Simulation summary

NbTiHf [P3̄m1] was studied in r2SCAN meta-GGA, where its energy above the convex hull equals 68 meV/atom, its cohesive energy equals 5.77 eV per atom, its DOS at the Fermi level equals 0.98 per eV per atom, its bare Sommerfeld coefficient equals 6.90 mJ/(mol K²), its mass density equals 9.22 g/cm^3 and its energy of formation including the spin-orbit interaction equals 0.055 eV per atom.

Within r2SCAN meta-GGA, BiPd₆Mg₅ [Cmmm] is found to have an energy above the convex hull of 29 meV/atom, a cohesive energy of 3.57 eV per atom, a DOS at the Fermi level of 0.35 per eV per atom, a bare Sommerfeld coefficient of 10.0 mJ/(mol K²), a mass density of 8.08 g/cm^3 and an energy of formation including the spin-orbit interaction of -0.599 eV per atom.